DFT results

[PET-OMat-S (machine-learned potential)] In2BN2P [Imm2]: volume of the unit cell = 174.3 Å³, number of formula units Z = 2, volume per atom = 14.53 Å³
[DFT (r2SCAN)] Rb2NaPbF6 [I4/m]: volume of the unit cell (Z = 2) = 354.2 Å³